gadolinium indium oxide Gd$_3$InO$_6$ (R$\bar{3}$); r2SCAN meta-GGA; average linear CTE at 1000 K 7.8 ppm/K; average linear CTE at 1300 K 7.9 ppm/K